Task: estimate the r2SCAN result for Sc2Co3Ga in No. 194 (remark: doubtful: the cells may be in different spin or electronic states, so their differences needn't come from the stated change).
Answer: conventional cell volume (12 atoms) 165.8 Å³

Task: estimate the optB86b-vdW result for Bi2TeI in R-3m.
Answer: cell volume V (hexagonal axes) 898.3 Å³ and number of atoms in the cell 24

Q: What does r2SCAN give for YRh2Si in Cmcm?
A: The conventional cell volume (16 atoms) is 280.6 Å³ and the volume per atom is 17.54 Å³.

Task: estimate the r²SCAN+rVV10 result for SrNbO3 in Pnma.
Answer: cell volume (Z = 4) 259.5 Å³